Simulation summary

Crystal; Symmetry; Functional; Occupied P 3p band center relative to the Fermi level [eV]
EuNi2P4; No. 70; r2SCAN; -4.87